Formula & Space group & Case & Functional & Remark & Result & observed \\
\hline
a-Ta$_{20.6}$Al$_{11.1}$O$_{68.3}$ & - & - & r2SCAN+rVV10 & a learned potential made the glass & vibrational entropy at 300 K 2.25 k_B per atom; zero-point energy 77.2 meV/atom & - \\
titanium-tantalum-copper amorphous alloy (55 at.% Ti, 30 at.% Ta and 15 at.% Cu) & - & - & DFT (r2SCAN) & a learned potential made the glass; some cells are partly ordered & vibrational entropy at 300 K 4.23 k_B per atom; zero-point energy 30.0 meV/atom & - \\
SnZnMg$_6$ & Amm2, orthorhombic & - & DFT (r2SCAN) & - & energy above hull 106 meV/atom; cohesive energy 1.90 eV/atom; states at Fermi level 0.36 per eV per atom; unenhanced Sommerfeld coefficient 6.80 mJ/(mol K²); density 3.21 g/cm³; formation energy with spin-orbit coupling -0.022 eV/atom & - \\
ordered Mg$_{0.25}$Zn$_{0.75}$S & I$\bar{4}$2m, tetragonal & - & DFT (r2SCAN) & - & isochoric heat capacity (50 K) 10.8 J/(mol K); isochoric heat capacity (100 K) 24.4 J/(mol K); isochoric heat capacity (200 K) 39.4 J/(mol K); isochoric heat capacity (298 K) 44.6 J/(mol K); isochoric heat capacity (600 K) 48.4 J/(mol K); isochoric heat capacity (1000 K) 49.4 J/(mol K) & - \\
RuPt3 & Pm-3m & - & PET-OMAD-S (machine-learned potential) & - & mean linear thermal expansion coefficient at 300 K 8.255 10⁻⁶/K; mean Grüneisen parameter at 300 K 2.529; heat capacity at constant pressure at 300 K 97.72 J/(mol K); entropy at 298.15 K 146.20 J/(mol K) & - \\
CdZn4Se5 & I-4m2 & - & DFT (r2SCAN) & - & vibrational entropy (50 K) 57 J/(mol K); vibrational entropy (100 K) 147 J/(mol K); vibrational entropy (200 K) 287 J/(mol K); vibrational entropy (298 K) 379 J/(mol K); vibrational entropy (600 K) 549 J/(mol K); vibrational entropy (1000 K) 675 J/(mol K) & - \\
Ti$_5$As$_2$ & Pmc2$_1$, orthorhombic & - & PET-OMat, harmonic, on a structure that the potential relaxed and DFT didn't & - & ratio of the lowest phonon gap's upper edge to its lower (1 if there is no gap) by a learned potential 1.03; zero-point energy by a learned potential 39.1 meV per atom; vibrational entropy at 298 K by a learned potential 189.0 J/(mol K) & - \\
ordered Ta$_{0.5}$Nb$_{2.5}$W$_2$ & P4/mmm, tetragonal & - & DFT (r2SCAN) & - & energy above hull 35 meV/atom; cohesive energy 7.22 eV/atom; states at Fermi level 0.84 per eV per atom; unenhanced Sommerfeld coefficient 9.85 mJ/(mol K²); density 13.45 g/cm³; formation energy with spin-orbit coupling -0.015 eV/atom & - \\
Zr2Ni4ZnAl & P-3m1 & - & DFT (r2SCAN) & - & energy above hull 4 meV/atom; cohesive energy 4.91 eV/atom; states at Fermi level 0.71 per eV per atom; unenhanced Sommerfeld coefficient 13.28 mJ/(mol K²); density 7.36 g/cm³ & - \\
AgPtPd$_2$ & R3m, rhombohedral & - & DFT (r2SCAN) & - & energy above hull 38 meV/atom; cohesive energy 4.21 eV/atom; states at Fermi level 0.98 per eV per atom; unenhanced Sommerfeld coefficient 9.28 mJ/(mol K²); density 13.8 g/cm³; formation energy with spin-orbit coupling -0.030 eV/atom & - \\
Co$_2$TaP$_2$ & P$\bar{3}$m1, trigonal & - & PBEsol+DMFT & - & electronic heat capacity coefficient γ 7.305 mJ/(mol K²) & - \\
beryllium monoxide (BeO) & Pm$\bar{3}$n, cubic & - & DFT-LDA & - & lowest optical phonon at the zone centre (negative if imaginary) 325.1 cm⁻¹; mean linear thermal expansion coefficient at 300 K 3.493 10⁻⁶/K; mean Grüneisen parameter at 300 K 0.729; heat capacity at constant pressure at 300 K 26.16 J/(mol K); entropy at 298.15 K 15.718 J/(mol K) & BeO (P63mc): linear thermal expansion coefficient = 9 10⁻⁶/K (average value), Grüneisen parameter = 1.27, heat capacity = 25.4 J/(mol K) (298.15 K); BeO (hexagonal, P63mc): standard entropy = 3.37 cal/(mol K) \\
AuCuPd & I4mm, tetragonal & - & DFT (r2SCAN) & - & energy above hull 20 meV/atom; cohesive energy 3.92 eV/atom; states at Fermi level 0.29 per eV per atom; unenhanced Sommerfeld coefficient 2.04 mJ/(mol K²); density 13.9 g/cm³; formation energy with spin-orbit coupling -0.124 eV/atom & - \\
LaMg11Cu & C2/m & - & DFT (r2SCAN) & - & energy above hull 19 meV/atom; cohesive energy 2.12 eV/atom; states at Fermi level 0.38 per eV per atom; unenhanced Sommerfeld coefficient 11.7 mJ/(mol K²); density 2.64 g/cm³ & - \\
Co$_3$AsO$_8$ & R$\bar{3}$m, rhombohedral & external pressure of 20 GPa & PBEsol+DMFT & - & electronic heat capacity coefficient γ 89.04 mJ/(mol K²) & - \\
MoTi$_2$Te$_6$ & C2/m, monoclinic & - & PBEsol+DMFT & - & electronic heat capacity coefficient γ 28.107 mJ/(mol K²) & - \\
FeCrV$_6$ & C2/m, monoclinic & - & DFT (r2SCAN) & - & energy above hull 42 meV/atom; cohesive energy 4.53 eV/atom; states at Fermi level 0.79 per eV per atom; unenhanced Sommerfeld coefficient 14.96 mJ/(mol K²); density 6.69 g/cm³ & - \\
Pt$_7$Mo & I4/mmm, tetragonal & - & DFT (r2SCAN) & - & energy above hull 49 meV/atom; cohesive energy 5.83 eV/atom; states at Fermi level 1.17 per eV per atom; unenhanced Sommerfeld coefficient 22.08 mJ/(mol K²); density 19.85 g/cm³; formation energy with spin-orbit coupling -0.151 eV/atom & - \\
SnRh$_2$Ba & R$\bar{3}$m, rhombohedral & - & PBEsol+DMFT & - & electronic heat capacity coefficient γ 8.164 mJ/(mol K²) & - \\
SbSe$_2$ & P$\bar{3}$m1, trigonal & - & a learned potential, harmonic, at constant volume, without any electrons' part, on a structure that the potential relaxed and DFT didn't & - & harmonic heat capacity at 298 K by a learned potential 72.6 J/(mol K) & - \\
Ir$_6$Ba$_4$O$_{19}$ & I23, cubic & - & DFT (r2SCAN) & - & energy above hull 0.0 meV/atom; cohesive energy 5.19 eV/atom; states at Fermi level 0.28 per eV per atom; unenhanced Sommerfeld coefficient 19.1 mJ/(mol K²); density 7.94 g/cm³; formation energy with spin-orbit coupling -1.597 eV/atom & - \\
Ga$_5$CuPd$_6$ & P2/m, monoclinic & - & DFT (r2SCAN) & - & energy above hull 68 meV/atom; cohesive energy 4.09 eV/atom; states at Fermi level 0.35 per eV per atom; unenhanced Sommerfeld coefficient 10.0 mJ/(mol K²); density 10.21 g/cm³ & - \\
β-stannous telluride (SnTe) & - & - & PET-OMAD-S (machine-learned potential) & - & mean linear thermal expansion coefficient at 300 K 16.92 10⁻⁶/K; mean Grüneisen parameter at 300 K 1.671; heat capacity at constant pressure at 300 K 50.46 J/(mol K); entropy at 298.15 K 100.42 J/(mol K) & linear thermal expansion coefficient = 21 10⁻⁶/K (cubic, 270 K), heat capacity = 12 cal/(mol K) (NaCl type, 300 K), standard entropy = 101 J/(mol K) (298 K) \\
Mg8IrGa2 & C2/m & - & DFT (r2SCAN) & - & energy above hull 33 meV/atom; cohesive energy 2.61 eV/atom; states at Fermi level 0.30 per eV per atom; unenhanced Sommerfeld coefficient 7.8 mJ/(mol K²); density 4.10 g/cm³; formation energy with spin-orbit coupling -0.197 eV/atom & - \\